Simulation summary

Li2Nb4O11 (#12) was studied in r2SCAN+rVV10, where its unit cell volume equals 445.3 Å³, its number of atoms in the cell equals 34 and its volume per atom equals 13.10 Å³. Within PET-MAD-S 1.6 (machine-learned potential), Cd2SnO4 (#55) is found to have a volume of the conventional unit cell (14 atoms) of 177.6 Å³. trigonal Te (#152) was studied in DFT-LDA, where its cell volume equals 92.86 Å³ and its number of atoms in the cell equals 3. Within r2SCAN meta-GGA, ScZr3Ni2 (#26) is found to have a unit cell volume (12 atoms) of 225.6 Å³. Within r2SCAN meta-GGA, KTlBiF6 (#47) is found to have a unit cell volume of 294.8 Å³ and a number of atoms in the cell of 18. Within r2SCAN meta-GGA, CuAg2InTiSe4 (#111) is found to have a unit cell volume of 240.4 Å³ and a number of formula units Z of 1. CaCdO2 (P4/mmm) was studied in MACE-MPA-0 (machine-learned potential), where its conventional cell volume (Z = 1) equals 55.23 Å³. Within r2SCAN+rVV10, C10H8N2O2S (#2) is found to have a cell volume V of 461.4 Å³ and a number of atoms in the cell of 46. Within r2SCAN+rVV10, MgHgSe2 (#122) is found to have a cell volume of 440.0 Å³ and a number of formula units Z of 4. Zr2CN (#166) was studied in MACE-MPA-0 (machine-learned potential), where its unit cell volume (hexagonal axes) equals 304.9 Å³, its number of atoms in the cell equals 24 and its volume per atom equals 12.70 Å³. Within DFT-LDA, Sn3SiGe3C (#156) is found to have a conventional cell volume (Z = 1) of 188.2 Å³ and a volume per atom of 23.53 Å³. Within LAK, PrAs (#225) is found to have a unit cell volume of 235.4 Å³ and a number of atoms in the cell of 8. Within r2SCAN meta-GGA, Ta3V3Pt2 (#155) is found to have a volume of the conventional unit cell (hexagonal axes, Z = 3) of 373.4 Å³ and a volume per atom of 15.56 Å³. Within MACE-MPA-0 (machine-learned potential), KYTiO4 (#129) is found to have a unit-cell volume of 194.5 Å³ and a number of atoms in the cell of 14. Within r2SCAN+U, Ca3PdV4(PO4)8 (#12) is found to have a unit-cell volume (96 atoms) of 1129 Å³. B2PAs (Cm) was studied in r2SCAN meta-GGA, where its volume of the unit cell (Z = 6) equals 303.4 Å³. Within DFT (PBE), Be2Zn2S3Se (P3m1) is found to have a unit cell volume (8 atoms) of 144.8 Å³ and a volume per atom of 18.10 Å³. Within MACE-MPA-0 (machine-learned potential), C40 VSi2 (P6422) is found to have a unit cell volume of 113.6 Å³ and a number of formula units Z of 3. Within r2SCAN meta-GGA, Ti2AlC MAX phase (P63/mmc) is found to have a unit-cell volume of 110.8 Å³, a number of formula units Z of 2 and a volume per atom of 13.85 Å³. Within PET-OMat-S (machine-learned potential), InGaAl2N4 (#12) is found to have a conventional cell volume of 158.8 Å³ and a number of formula units Z of 2. La3BiTe2 (Cmmm) was studied in r2SCAN meta-GGA, where its unit cell volume equals 843.1 Å³ and its number of formula units Z equals 4. Within PET-MAD-S 1.6 (machine-learned potential), CsSrBiBr6 (#163) is found to have a unit cell volume of 812.5 Å³ and a number of atoms in the cell of 18. Within DFT-LDA, antiperovskite Li3OBr (Pm-3m) is found to have a volume of the conventional unit cell (5 atoms) of 58.50 Å³. Ca6SnO8 (Fm-3m) was studied in MS1, where its unit cell volume (60 atoms) equals 887.1 Å³.